{"formula": "monoclinic Na3LiFeO3", "sg": "Cc, #9", "xc": "r2SCAN meta-GGA", "total magnetic moment [μB/formula unit]": 0.00}
{"formula": "hexagonal InC3Te", "sg": "P-6m2, #187", "xc": "rev-vdW-DF2", "total magnetic moment [μB/formula unit]": 0.00}
{"formula": "tetragonal Zr2AlSi2", "sg": "P4/mbm, #127", "xc": "DFT (PBE)", "total magnetic moment [μB/formula unit]": 0.00}
{"formula": "trigonal Co3AuAl4", "sg": "P3m1, #156", "xc": "DFT (PBEsol)", "remark": "another spin order may be lower", "total magnetic moment [μB/formula unit]": 3.63}
{"formula": "Cs16Ag7Nd8NiBr48", "sg": "I4/mmm", "xc": "HSEsol", "remark": "4f moments left out; the magnetic order is undecided", "total magnetic moment [μB/formula unit]": 1.00}
{"formula": "monoclinic Ge2Sb2Se3S2", "sg": "Cm, #8", "xc": "optB86b-vdW", "total magnetic moment [μB/formula unit]": 0.00}
{"formula": "trigonal ZnBe13S15", "sg": "P3m1, #156", "xc": "r2SCAN meta-GGA", "total magnetic moment [μB/formula unit]": 0.00}
{"formula": "orthorhombic SiTe", "sg": "Cmc21, #36", "xc": "vdW-DF3-opt2", "total magnetic moment [μB/formula unit]": 0.00}
{"formula": "Cd2GeSiP4", "sg": "I-4", "xc": "HSE06 hybrid DFT", "total magnetic moment [μB/formula unit]": 0.00}
{"formula": "LiMoAsO6", "sg": "R3", "xc": "r2SCAN meta-GGA", "total magnetic moment [μB/formula unit]": 0.00}
{"formula": "hexagonal CaNb3O6", "sg": "P6322, #182", "xc": "DFT (PBEsol)", "total magnetic moment [μB/formula unit]": 0.00}
{"formula": "orthorhombic Ti2AuN", "sg": "Cmcm, #63", "xc": "revTPSS", "total magnetic moment [μB/formula unit]": 0.00}
{"formula": "orthorhombic YPa2O6", "sg": "Immm, #71", "xc": "r2SCAN meta-GGA", "total magnetic moment [μB/formula unit]": 1.00}
{"formula": "tetragonal Ti3Mn2In", "sg": "P4/mmm, #123", "xc": "r2SCAN meta-GGA", "total magnetic moment [μB/formula unit]": 0.00}
{"formula": "tetragonal Y3MgRu2", "sg": "P4/mmm, #123", "xc": "r2SCAN meta-GGA", "total magnetic moment [μB/formula unit]": 0.00}
{"formula": "monoclinic Ba2BiNpO6", "sg": "C2/m, #12", "xc": "r2SCAN meta-GGA", "total magnetic moment [μB/formula unit]": 0.00}